Calculated properties

## RbSnIO6 (P6_322, No. 182), electrons in the conduction band
HSE06 + SOC results
Seebeck coefficient at 900 K (doping 1e+18 per cm³): -570 μV/K
Seebeck coefficient at 900 K (doping 1e+19 per cm³): -373 μV/K
Seebeck coefficient at 900 K (doping 1e+20 per cm³): -187 μV/K
Seebeck coefficient at 900 K (doping 1e+21 per cm³): -59 μV/K

## SrMgB2O5 (P2_1/c, No. 14), electrons in the conduction band
r2SCAN + SOC results
Seebeck coefficient at 900 K (doping 1e+18 per cm³): -548 μV/K
Seebeck coefficient at 900 K (doping 1e+19 per cm³): -352 μV/K
Seebeck coefficient at 900 K (doping 1e+20 per cm³): -167 μV/K

## ScAl7N8 (Cm), electrons
r2SCAN + SOC results
Seebeck coefficient at 900 K (doping 1e+18 per cm³): -546 μV/K
Seebeck coefficient at 900 K (doping 1e+19 per cm³): -353 μV/K
Seebeck coefficient at 900 K (doping 1e+20 per cm³): -195 μV/K
Seebeck coefficient at 900 K (doping 1e+21 per cm³): -104 μV/K

## C4H18Cl6Hg3N2O2S2 (P-1, No. 2), holes
HSE06 + SOC results
remark: The holes are so heavy that they may hop rather than move in bands, which the calculation assumes
Seebeck coefficient at 900 K (doping 1e+18 per cm³): 786 μV/K
Seebeck coefficient at 900 K (doping 1e+19 per cm³): 588 μV/K
Seebeck coefficient at 900 K (doping 1e+20 per cm³): 389 μV/K
Seebeck coefficient at 900 K (doping 1e+21 per cm³): 191 μV/K